Q: What does r²SCAN give for Cr4W2V3 (P-3m1, No. 164)?
A: The wavelength at the reflectance minimum is 410 nm and the reflectivity at the dip wavelength is 57 %.

Q: What does HSE06 give for CaTiF5 (C2/c)?
A: The magnitude of the largest Ti magnetic moment within atomic spheres is 0.70 μ_B.